DFT results

Compound, Symmetry, Theory, Result
Be2Zn2STe3, Pmm2, PET-MAD-S 1.6 (machine-learned potential), cell volume (8 atoms) 185.4 Å³; volume per atom 23.18 Å³
C14H10N4O3, P-1, r2SCAN+rVV10, cell volume (Z = 2) 584.0 Å³
MgCd3O4, Amm2, PET-OMat-S (machine-learned potential), cell volume 263.2 Å³; number of formula units Z 2; volume per atom 16.45 Å³
AlMoO4, C2/m, r2SCAN+U, cell volume (Z = 4) 236.2 Å³; volume per atom 9.840 Å³
IrAuS2, R-3m, PET-OMAD-S+D3(BJ) (machine-learned potential), "cell volume (hexagonal axes, 12 atoms) 218.9 Å³; volume per atom 18.24 Å³"
RbCsSi4O9, P63, r²SCAN, cell volume (Z = 2) 387.6 Å³; volume per atom 12.92 Å³
AlNiPdBa, R3m, GGA-PBEsol, "cell volume (hexagonal axes, Z = 3) 262.8 Å³"
FeCrVNb, F-43m, r²SCAN, cell volume (16 atoms) 222.1 Å³
AuRb, Pm-3m, r2SCAN+rVV10, cell volume (Z = 1) 65.96 Å³
ordered Zn0.5Hg0.5Se0.5Te0.5, P3m1, MACE-MPA-0 (machine-learned potential), cell volume (4 atoms) 120.8 Å³
PdTiSi, P63mc, LAK, cell volume 93.84 Å³; number of atoms in the cell 6; volume per atom 15.64 Å³
Sc4Zr9S24, C2/m, r²SCAN, cell volume 1755 Å³; number of formula units Z 2; volume per atom 23.72 Å³